compound & space group & method & result \\
\hline
HfSn2S6 & P-31m, trigonal & r2SCAN+D3(BJ) & unit cell volume 208.3 Å³; number of formula units Z 1 \\
SiGe & P3m1, trigonal & DFT (PBE) & cell volume V 132.5 Å³; number of formula units Z 3 \\
delta′-NbN & P6_3/mmc, hexagonal & WC & cell volume V 42.29 Å³; number of formula units Z 2 \\
InGaAl2O6 & R32, rhombohedral & DFT (PBE) & conventional cell volume (hexagonal axes) 612.3 Å³; number of formula units Z 6 \\
Ti4CrN4 & I4/m, tetragonal & r2SCAN meta-GGA & unit cell volume 184.2 Å³; number of atoms in the cell 18 \\
Cd3STe2 & P3m1 & r2SCAN meta-GGA & volume of the unit cell (6 atoms) 190.7 Å³ \\
LaMn3AlN4 & P4/mmm, tetragonal & r2SCAN meta-GGA & unit cell volume 206.6 Å³; number of atoms in the cell 18 \\
BaPd2P2 & I4/mmm, tetragonal & r2SCAN meta-GGA & conventional cell volume 210.9 Å³; number of formula units Z 2 \\
ordered Cs0.5Na0.5N3 & R-3m, rhombohedral & r2SCAN meta-GGA & cell volume V (hexagonal axes, 24 atoms) 477.6 Å³ \\
Cu2CdSnS3Se & P1, triclinic & PET-OMAD-S (machine-learned potential) & conventional cell volume 171.5 Å³; number of formula units Z 1 \\
LiGeP & R3m, rhombohedral & r2SCAN meta-GGA & volume of the conventional unit cell (hexagonal axes, 9 atoms) 170.1 Å³; volume per atom 18.90 Å³ \\
Ti6Pd5Sb & Cmmm, orthorhombic & r2SCAN meta-GGA & unit cell volume (24 atoms) 385.7 Å³; volume per atom 16.07 Å³ \\
CsLi3Cd2Te4 & I-4m2, tetragonal & r2SCAN meta-GGA & cell volume V 628.6 Å³; number of formula units Z 2; volume per atom 31.43 Å³ \\
Cu2ZnSiS2Te2 & Fmm2, orthorhombic & N12 & unit-cell volume (Z = 4) 692.6 Å³ \\
Cu2InGaS4 & I-4 & HSE06 hybrid DFT & cell volume V 323.7 Å³; number of atoms in the cell 16; volume per atom 20.23 Å³ \\
ordered In0.5Al0.5Au & P4/mmm, tetragonal & r2SCAN+SOC & unit cell volume (4 atoms) 72.63 Å³; volume per atom 18.16 Å³ \\
B2PSb & R3m, rhombohedral & DFT-LDA & volume of the unit cell (hexagonal axes) 170.9 Å³; number of formula units Z 3 \\
CoPtNi2Si5 & P3m1, trigonal & r2SCAN meta-GGA & cell volume V (Z = 1) 119.7 Å³ \\
tetragonal BaTiO3 & - & DFT-LDA & cell volume V 61.61 Å³; number of atoms in the cell 5 \\
GePtO4 & Cmmm, orthorhombic & mBEEF & cell volume 120.8 Å³; number of atoms in the cell 12; volume per atom 10.07 Å³ \\
chalcopyrite AgInSe2 & I-42d & r2SCAN meta-GGA & volume of the conventional unit cell (Z = 4) 449.1 Å³ \\
C21H12OS2 & P2/c, monoclinic & HSE06+D3(BJ) & unit cell volume (72 atoms) 752.7 Å³ \\
Cu2WO4 & R-3, rhombohedral & r2SCAN meta-GGA & unit cell volume (hexagonal axes) 1726 Å³; number of atoms in the cell 126; volume per atom 13.70 Å³ \\
V4Al5 & I4/mmm, tetragonal & r2SCAN meta-GGA & volume of the conventional unit cell (Z = 2) 256.1 Å³ \\